{"compound": "MoSbF₆", "space_group": "R3̄", "method": "r²SCAN50", "remark": "another spin order may be lower", "magnetic moment [μB per formula unit]": 3.00}
{"compound": "BaBiSe₂F", "space_group": "P4/nmm", "method": "optB86b-vdW", "total spin moment [μB per formula unit]": 0.00}